DFT results

Formula	Symmetry	Functional	Result
CuI2Br	P21/m	r2SCAN	volume of the conventional unit cell 262.2 Å³; number of atoms in the cell 8
hexagonal BaMg4Sr	P63mc	r2SCAN	unit cell volume 392.3 Å³; number of formula units Z 2
W2CoP2	P-4m2	r2SCAN	unit cell volume (Z = 1) 67.35 Å³; volume per atom 13.47 Å³
ZrO	C2/m	r2SCAN	unit-cell volume 273.4 Å³; number of formula units Z 10
V2Co3NiSi2	Pn-3m	r2SCAN	unit cell volume (16 atoms) 179.2 Å³; volume per atom 11.20 Å³
rhombohedral LiNO3	R-3c	r2SCAN	cell volume (hexagonal axes) 285.3 Å³; number of formula units Z 6
AlB2-type ScB2	P6/mmm	SevenNet-0 (machine-learned potential)	cell volume V 30.24 Å³; number of atoms in the cell 3
tetragonal MgNbPd6	P4/mmm	PET-OMAD-S (machine-learned potential)	unit cell volume (Z = 1) 119.5 Å³
monoclinic Br5PaRb	C2/c	r²SCAN+rVV10	unit cell volume (Z = 4) 1021 Å³; volume per atom 36.47 Å³
orthorhombic BaI4Sr	Imma	r²SCAN+rVV10	unit cell volume 1249 Å³; number of formula units Z 4; volume per atom 52.05 Å³
SiGe3	P-4m2	PBEsol+SOC	cell volume V 89.12 Å³; number of formula units Z 1
In2SeS	Cm	PET-OMat-S+D3(BJ) (machine-learned potential)	volume of the unit cell (8 atoms) 221.6 Å³
orthorhombic AgS2Y	P212121	r2SCAN	volume of the unit cell (16 atoms) 355.4 Å³
rhombohedral AlAsSZn	R3m	r2SCAN	volume of the conventional unit cell (hexagonal axes) 255.4 Å³; number of atoms in the cell 12
orthorhombic CoIrMoRh	Pmmm	r2SCAN	unit cell volume (Z = 1) 53.34 Å³
wurtzite SeZn	-	LDA	cell volume V 88.99 Å³; number of formula units Z 2
tetragonal B2Ir2Zn	I4/mmm	r2SCAN	conventional cell volume (10 atoms) 111.0 Å³
monoclinic N3Nb2Ta4	C2/m	MACE-MPA-0 (machine-learned potential)	unit cell volume 245.9 Å³; number of formula units Z 2
PtHgF6	R-3	LDA+U	cell volume (hexagonal axes, 24 atoms) 307.3 Å³
hexagonal AuRb5Se3	P-62m	PET-MAD-S 1.6 (machine-learned potential)	volume of the conventional unit cell (9 atoms) 372.4 Å³; volume per atom 41.38 Å³
InB3N2As2	Pmm2	rVV10	unit cell volume 122.5 Å³; number of formula units Z 1
tetragonal Cu3Mo3Pt2	P-4m2	HSE06	unit cell volume 112.4 Å³; number of atoms in the cell 8
Cd2ZnS3	Cc	Stillinger-Weber (force field)	volume of the unit cell 553.2 Å³; number of atoms in the cell 24
rhombohedral Ba2OSe	R-3m	r²SCAN+rVV10	conventional cell volume (hexagonal axes, 12 atoms) 330.8 Å³